Simulation summary

Ru2NiAl3 (P-3m1, No. 164) by DFT (r2SCAN) -> unit-cell volume (6 atoms) 76.33 Å³, volume per atom 12.72 Å³